DFT results

Crystal & Symmetry & System & Functional & Result \\
\hline
Zn₃LaP₃ & P6₃/m & - & r2SCAN & size of the Zn NMR quadrupolar coupling CQ 34.8 MHz; maximum zinc nuclear quadrupole resonance (NQR) frequency 10.4 MHz; phosphorus electric field gradient (Vzz) -2.63 ×10²¹ V/m²; quadrupole asymmetry parameter for phosphorus 0.83 \\
AuS₂Br & C222₁ & - & HSE06 & calculated minimum vertical gap between the valence and conduction bands 1.49 eV; calculated energy gap including spin-orbit interaction 1.41 eV; calculated lowest direct energy gap with spin–orbit effects 1.45 eV \\
IrRh₂La₆N & R3 & - & r2SCAN & nearest-neighbour La–N distance 2.58 Å; nearest-neighbour La–Rh distance 2.86 Å; nearest-neighbour La–Ir distance 2.88 Å \\
LiBO₂ & I4̄2d & lithium monovacancy (V_Li) & r2SCAN with HSE06 band edges & acceptor ionization energy (0/-) 1.97 eV; (0/-) charge transition level below the CBM 7.24 eV \\